{"compound": "NaMo6Se8", "space_group": "R-3", "method": "r2SCAN", "magnetic moment [μB per atom]": 0.00}
{"compound": "SrNiCo2O6", "space_group": "Cmcm", "system": "(010) surface, no spin", "method": "r2SCAN+U", "surface energy [J m⁻²]": 1.50}
{"compound": "AuSb₂S₂", "space_group": "P2₁/m", "method": "HSE06 with spin–orbit coupling", "intrinsic σ/τ at 300 K [×10¹⁸ per Ω m s]": 130, "intrinsic σ/τ at 600 K [×10¹⁸ per Ω m s]": 130, "intrinsic σ/τ at 900 K [×10¹⁸ per Ω m s]": 130}
{"compound": "CuZn₃InS₅", "space_group": "P1", "method": "r2SCAN with spin–orbit coupling", "remark": "The undoped crystal's own electrons and holes change the coefficient by 10 μV/K or more up to 10¹⁸ per cm³ at 900 K, and the second set's often at heavier doping and lower temperature too. Those values hang on the gap, and on giving electrons and holes the same relaxation time. r2SCAN usually makes a gap too narrow. HSE06 gives these bands a gap of 2.18 eV", "Seebeck coefficient along the maximum-conductivity direction at zero doping and T = 900 K [μV/K]": -644, "Seebeck coefficient α without doping (second most conductive axis, T = 900 K) [μV/K]": -600, "thermopower S at 900 K (undoped, direction of third-highest electrical conductivity) [μV/K]": -710}
{"compound": "Zn0.943Pb0.057Se", "space_group": "F-43m", "system": "random alloy", "method": "r2SCAN", "mean atomic volume [Å3/atom]": 23.5}
{"compound": "Sc₃Te₂Se", "space_group": "I4/mmm", "system": "(0 0 1) face", "method": "r2SCAN+rVV10", "E_vac − EF [eV]": 3.47}
{"compound": "CsH₃P₂O₆", "space_group": "P-1", "method": "r2SCAN", "electron band mass [m0]": 1.60}
{"compound": "EuAg₂Al₃", "space_group": "P6/mmm", "method": "r2SCAN", "maximum ρλ over the transport axes [×10⁻¹⁶ Ω m²]": 19.5}
{"compound": "Sc₃GaC", "space_group": "Pm-3m", "method": "r2SCAN", "density [g/cm^3]": 4.04, "decomposition energy ΔEd (compound minus competing phases) [meV/atom]": -154, "E_coh per atom [eV/atom]": 5.29, "Fermi-level density of states [per eV per atom]": 0.07}
{"compound": "Ba₂GeBi₅", "space_group": "I4mm", "method": "r2SCAN+rVV10", "DOS at the Fermi level [per eV per atom]": 0.65}
{"compound": "CsYSnBr₆", "space_group": "P312", "method": "r2SCAN+rVV10", "pressure coefficient of the band gap dE_g/dP [meV/GPa]": -598, "theoretical hydrostatic deformation potential of the gap (dE_g/dlnV) [eV]": 3.71, "theoretical hydrostatic deformation potential of the lowest direct gap (dE/d ln V) [eV]": 3.71, "K [GPa]": 6.2}
{"compound": "Ba3La2MoO9", "space_group": "P-3m1", "method": "r2SCAN", "remark": "has imaginary modes; without LO-TO splitting", "ω_max(Γ) [1/cm]": 812}